First-principles data

Crystal & Symmetry & Functional & Remark & Result \\
\hline
Cd2ZnSeTe2 & P3m1 & PET-OMAD-S (machine-learned potential) & - & cell volume V (6 atoms) 180.5 Å³ \\
Sc6B2TlSn & Fm-3m & GGA-PBEsol & - & cell volume V (40 atoms) 787.3 Å³ \\
La2N2Ni2SiSn & P4mm & PET-OMat-S (machine-learned potential) & - & cell volume V 134.7 Å³; number of formula units Z 1 \\
BrCd4IN2 & R-3m & r²SCAN+SOC & - & cell volume V (hexagonal axes) 473.1 Å³; number of formula units Z 3; volume per atom 19.71 Å³ \\
Sr2PdAgN & P4/mmm & DFT-LDA & - & cell volume V 105.3 Å³; number of formula units Z 1 \\
SeZr3 & Pnma & r²SCAN & - & cell volume V 332.6 Å³; number of atoms in the cell 16; volume per atom 20.79 Å³ \\
Ge3PtSr & I4mm & r²SCAN & - & cell volume V (Z = 2) 206.1 Å³; volume per atom 20.61 Å³ \\
Co3O10Sr4 & P21/c & r²SCAN & - & cell volume V 416.2 Å³; number of atoms in the cell 34; volume per atom 12.24 Å³ \\
CuIn4P4Se & R3m & MACE-MPA-0 (machine-learned potential) & - & cell volume V (hexagonal axes) 767.2 Å³; number of atoms in the cell 30 \\
Ba2FeGe3Ir4 & P-4m2 & PET-OMat-S (machine-learned potential) & - & cell volume V (Z = 1) 200.8 Å³ \\
NbO6Pb2Ti & P4/mmm & MACE-MPA-0 (machine-learned potential) & - & cell volume V (10 atoms) 132.9 Å³ \\
BaK2S2 & I4/mmm & GGA-PBEsol & - & cell volume V 287.6 Å³; number of formula units Z 2 \\
yttrium niobate & P-4m2 & r²SCAN & - & cell volume V 68.78 Å³; number of formula units Z 1 \\
CaAl2Te4 & P4/nbm & r²SCAN & - & cell volume V (Z = 2) 448.3 Å³ \\
MnNiO7V2 & C2 & HSE & not the ground state; doubtful: it relaxed to a cell whose proportions differ from the given one's by over 8% & cell volume V (22 atoms) 272.5 Å³ \\
OSb4Sc5 & Immm & r²SCAN & - & cell volume V 450.6 Å³; number of atoms in the cell 20 \\
Ag3Ca4In & Pmm2 & r²SCAN & - & cell volume V 220.7 Å³; number of formula units Z 1 \\
As4Ba3Ca2 & C2/m & r²SCAN & - & cell volume V 592.1 Å³; number of formula units Z 2 \\
AuCuSn6Zr10 & P-31m & PET-OMat-S (machine-learned potential) & - & cell volume V (Z = 1) 389.6 Å³ \\
BaO9Zr4 & Pmmn & CHGNet 0.3.0 (machine-learned potential) & - & cell volume V 446.0 Å³; number of atoms in the cell 28 \\
SrMo2O7 & C2 & r²SCAN & - & cell volume V 413.6 Å³; number of formula units Z 2 \\
O6Os2Ra & P-1 & r²SCAN & - & cell volume V (18 atoms) 233.1 Å³ \\
LuSnZr & P4/nmm & r²SCAN & - & cell volume V 151.2 Å³; number of atoms in the cell 6; volume per atom 25.20 Å³ \\
diamond cubic Si & Fd-3m & GGA-PBE & - & cell volume V (8 atoms) 163.4 Å³; volume per atom 20.42 Å³ \\
Mo2SeTe3 & P3m1 & HSE06+D3 & - & cell volume V (6 atoms) 131.0 Å³ \\
Si5TaW3 & Cm & optB88-vdW & - & cell volume V 266.9 Å³; number of atoms in the cell 18 \\
rock-salt cesium hydride & Fm-3m & r²SCAN & - & cell volume V (8 atoms) 260.1 Å³ \\
AlTi4W3 & Pmmm & r²SCAN+SOC & - & cell volume V 127.7 Å³; number of formula units Z 1 \\
CoNiCu2 & P3m1 & GGA-PBEsol & - & cell volume V 87.15 Å³; number of atoms in the cell 8 \\
CsTe2Ti & R-3m & r²SCAN+rVV10 & - & cell volume V (hexagonal axes, 12 atoms) 394.2 Å³ \\
Al2GaIn2Sb5 & R3m & GGA-PBE & - & cell volume V (hexagonal axes, 30 atoms) 979.0 Å³ \\
Hf2N4NbZr & Cmmm & PET-MAD-S 1.6 (machine-learned potential) & - & cell volume V 185.0 Å³; number of atoms in the cell 16 \\